{"compound": "FeCrO₃", "space_group": "R3c", "method": "PBEsol+U", "unit cell volume (hexagonal axes) [Å³]": 297.7, "number of atoms in the cell": 30}
{"compound": "La5As4Sb", "space_group": "R-3m", "method": "SevenNet-l3i5 (machine-learned potential)", "unit-cell volume (hexagonal axes) [Å³]": 922.1, "number of formula units Z": 3, "volume per atom [Å³]": 30.74}
{"compound": "PbS₂", "space_group": "I4/mcm", "method": "PET-MAD-S 1.6 (machine-learned potential)", "volume of the conventional unit cell [Å³]": 287.7, "number of formula units Z": 4, "volume per atom [Å³]": 23.97}
{"compound": "AlNi", "space_group": "R3̄m", "method": "LDA", "conventional cell volume (hexagonal axes) [Å³]": 70.85, "number of formula units Z": 3}